formula, symmetry, case, theory, remark, result
CeBiNSe2, P4/nmm, -, r2SCAN+rVV10, -, volume 24 Å3/atom
AlxGa1−xP (x = 0.246), F-43m, random mixed crystal, HSE06, -, calculated band-gap energy 2.3 eV
RhIn6, P4/mmm, "substitutional zinc impurity at the indium site (site 1 of 3), 4.17% Zn", BLYP, -, electronic DOS in a window of about ±0.4 eV centered on the Fermi energy 0.433 states/eV per atom
Tm5(BO3)2F9, C2/c, -, r2SCAN, 4f levels left out, bandgap pressure coefficient αP 63.9 meV/GPa; calculated bandgap volume deformation potential αV -8.63 eV; calculated aV (lowest direct gap) -8.63 eV; bulk modulus (K) 135 GPa